Calculated properties

At the HISS level, tetragonal MgPd<sub>2</sub>Sc<sub>3</sub> in P4/mmm shows a cell volume per atom of 19.7 Å3/atom. According to DFT-r2SCAN, ZrTiSbAs in P-3m1 has a formation enthalpy of -0.98 eV per atom. According to DFT-PBEsol, orthorhombic LaP<sub>5</sub>Y<sub>4</sub> in Immm (remark: without LO-TO splitting) has a highest-frequency Γ mode without LO–TO splitting of 305 cm⁻¹. According to r²SCAN+rVV10, wurtzite mercury selenide has an imaginary part of the interband dielectric function at 0.5 eV of 4.4, an imaginary part of the interband dielectric function at 0.75 eV of 4.0, an imaginary part of the interband dielectric function at 1 eV of 3.8, an imaginary part of the interband dielectric function at 1.25 eV of 3.6, an imaginary part of the interband dielectric function at 1.5 eV of 3.6 and an imaginary part of the interband dielectric function at 2 eV of 4.3.